{"formula": "hexagonal AsBeLi(11-20)", "sg": "P63mc, hexagonal", "case": "9.6 Å film", "xc": "PBEsol", "surface ionisation energy [eV]": 4.01}
{"formula": "orthorhombic B3KO9Sr4", "sg": "Ama2, orthorhombic", "xc": "r²SCAN", "Fröhlich α (electrons)": 3.00, "electron-polaron binding energy Eb [meV]": 157, "polaron effective mass m*p (electron) [m_0]": 0.95, "average LO phonon energy [meV]": 50}
{"formula": "rhombohedral Bi2GeTe4", "sg": "R-3m, rhombohedral", "case": "-1% biaxial strain in the (10-10) plane", "xc": "r2SCAN+rVV10", "me* [m_0]": 0.11}
{"formula": "RuSb2Te", "sg": "P21/c", "xc": "r²SCAN", "enthalpy of formation [eV per atom]": -0.32}
{"formula": "cubic BrCu6GaO8", "sg": "Fm-3m, cubic", "xc": "HSE06", "theoretical minimum direct band gap [eV]": 0.59}
{"formula": "triclinic Ag4GeO4", "sg": "P-1, triclinic", "xc": "r²SCAN", "number of 4d electrons per silver atom in filled states": 9.8, "occupied Ag 4d band center relative to the valence band maximum [eV]": -2.65, "number of 4s electrons per germanium atom in filled states": 0.5, "occupied Ge 4s band center relative to the valence band maximum [eV]": -8.00, "number of 4p electrons per germanium atom in filled states": 1.0, "occupied Ge 4p band center relative to the valence band maximum [eV]": -5.09}
{"formula": "tetragonal O6Sc2U", "sg": "P42/mnm, tetragonal", "xc": "Boltzmann equation in r2SCAN", "r2SCAN BTE coherent share of κ_lat at room temperature [%]": 5.21, "lattice thermal conductivity anisotropy ratio κ_max/κ_min at room temperature (BTE, r2SCAN)": 1.05, "lattice contribution to the thermal conductivity along the least conducting axis at room temperature, calculated by solving the BTE with the r²SCAN functional [W/(m·K)]": 8.52, "average frequency-normalised phonon broadening at room temperature at the r2SCAN level [%]": 1.8, "r²SCAN-calculated mean κph at room temperature [W/(m·K)]": 8.82}
{"formula": "marcasite-type OsP2", "sg": "Pnnm", "xc": "r²SCAN", "ε∞": 16.2, "ionic dielectric constant": 11.3, "refractive index": 4.02, "linear birefringence": 0.465, "below-gap reflectance": 0.362, "αel [Å³ per formula unit]": 8.84}
{"formula": "cubic InLiNiZr", "sg": "F-43m, cubic", "case": "neutral nickel-on-indium antisite defect, 32-atom cell", "xc": "r²SCAN", "theoretical width of the largest electronic gap close to EF [eV]": 0.279, "theoretical HOMO-LUMO energy gap ΔEHL [eV]": 0.000}
{"formula": "orthorhombic O3SrZr", "sg": "Cmcm, orthorhombic", "case": "conduction electrons", "xc": "r2SCAN with spin–orbit coupling", "S (300 K, doping 1e+18 cm⁻³) [μV K⁻¹]": -474, "S (300 K, doping 1e+19 cm⁻³) [μV K⁻¹]": -280, "S (300 K, doping 1e+20 cm⁻³) [μV K⁻¹]": -115, "S (300 K, doping 1e+21 cm⁻³) [μV K⁻¹]": -51}
{"formula": "monoclinic Ag2SiTe3", "sg": "Cc, monoclinic", "xc": "r2SCAN+rVV10", "maximum phonon frequency [1/cm]": 390, "highest longitudinal-optic mode frequency at the Brillouin zone centre [1/cm]": 382, "arithmetic mean of the phonon frequencies [1/cm]": 130, "ΘD from the first moment of the phonon DOS [K]": 250, "max. phononic bandgap width [1/cm]": 105, "zero-point energy [meV atom⁻¹]": 24.2}
{"formula": "orthorhombic CoHf6N4", "sg": "Cmcm, orthorhombic", "xc": "r²SCAN", "partial DOS of Co 3d states at EF per eV and Co atom": 0.56, "partial DOS of Hf 5d states at EF per eV and Hf atom": 0.40, "partial DOS of N 2p states at EF per eV and N atom": 0.081}
{"formula": "orthorhombic CuMo2Ni", "sg": "Pmm2, orthorhombic", "xc": "r2SCAN+SOC", "mean atomic volume [A^3/atom]": 13.2}
{"formula": "cubic Y2O3", "sg": "Ia-3", "case": "Sn on Y's site, site 8a at 0 0 0, in the growth that favours it most", "xc": "r2SCAN with HSE06 band edges", "formation energy in the +1 charge state with the Fermi level at the valence band maximum [eV]": -2.57, "formation energy in the 0 charge state with the Fermi level at the valence band maximum [eV]": 1.84, "formation energy in the -1 charge state with the Fermi level at the valence band maximum [eV]": 5.45, "formation energy in the -2 charge state with the Fermi level at the valence band maximum [eV]": 10.80, "formation energy in the -3 charge state with the Fermi level at the valence band maximum [eV]": 16.26}
{"formula": "amorphous P15Ge5Te47S33", "xc": "r2SCAN+rVV10", "remark": "a learned potential made the glass; the alloy has partly unmixed; this method failed its lab check; its conductivities tend to be low", "AF thermal conductivity at 600 K [W/(m·K)]": 0.137}
{"formula": "CaZnSn", "sg": "F-43m", "xc": "PBEsol", "DOS near EF (about ±0.2 eV) [states/eV per atom]": 0.139, "G_VRH [GPa]": 33.83, "Hill Young's modulus EH [GPa]": 82.89, "elastic tensor component C11 [GPa]": 99.95, "elastic tensor component C12 [GPa]": 25.35, "elastic tensor component C44 [GPa]": 31.70}